LiRhSe2 (R3m) / PBEsol (remark: doubtful) / average electronic part of the relative permittivity: 13.84 / orientationally averaged refractive index in the long-wavelength limit: 3.720
YAuS2 (P2/m) / r2SCAN (remark: doubtful) / average electronic part of the relative permittivity: 8.047 / orientationally averaged refractive index in the long-wavelength limit: 2.837
SnSi3Ge2N8 (Pm) / r2SCAN+D3(BJ)-ATM / average electronic part of the relative permittivity: 4.545 / orientationally averaged refractive index in the long-wavelength limit: 2.132
ZnSiO3 (zinc metasilicate) (Ibam), +1% [001] uniaxial strain / PBEsol / average electronic part of the relative permittivity: 2.736 / orientationally averaged refractive index in the long-wavelength limit: 1.654 / lowest optical phonon frequency at Γ (imaginary shown as negative): 10.46 cm^-1 [measured: unstrained ZnSiO3 (amorphous): refractive index 1.65 (at 589 nm)]